Formula  Symmetry  System  Functional  Result
VFePdPt  I-4m2  -  r2SCAN  atomic volume 14.1 A^3/atom
InAl(BO3)2  R-3  (10-14)-oriented surface  r2SCAN  valence band maximum below the vacuum level 7.54 eV
Mg4HgO5  I4/m  -  PBEsol  bulk modulus K 151 GPa
RbNa2H3  Immm  -  MACE-MPA-0 (machine-learned potential)  bulk modulus K 18 GPa
La2Ni3RhSn4  P-4m2  -  r2SCAN  net magnetization 0.08 μ_B/atom
Rb2LiCdBr5  Cmc2_1  -  r²SCAN+rVV10  energy above the hull (EAH) 17 meV per atom; atomization energy per atom 2.96 eV per atom; theoretical density 4.05 g/cc
Fe7Co2  P-3m1  -  r2SCAN  maximum magnetic moment on an individual atom 2.89 μB; μ_0M_s 2.49 T; abs(P(E_F)) 23 %; lowest energy among non-FM spin configurations, referenced to FM 150 meV per magnetic atom
Ba2IrPtN  P4/mmm  -  r²SCAN+rVV10  free-carrier plasma frequency 3.91 eV; root-mean-square Fermi velocity 8.55 ×10⁵ m/s; resistivity–mean free path product (ρλ) 28.8 ×10⁻¹⁶ Ω m²; smallest intraband plasma frequency 0.99 eV; ħω_p (max) 6.63 eV; ρλ product along the best axis 10.4 ×10⁻¹⁶ Ω m²